Simulation summary

Crystal  Symmetry  Case  Theory  Remark  Result
CaLa₂Se₄ (calcium lanthanum selenide)  I-42d, #122  (100) surface, outermost layer half a plane of Se, subsurface La, 2 Se and 2 La, from the bulk band edges  HSE06  -  surface EA 2.68 eV
glassy As₁₁Te₈₉  -  -  r²SCAN+rVV10  a learned potential made the glass; this method failed its lab check; its conductivities tend to be low  Allen–Feldman thermal conductivity κAF at 300 K 0.144 W/m·K; Dth at 300 K 0.127 mm²/s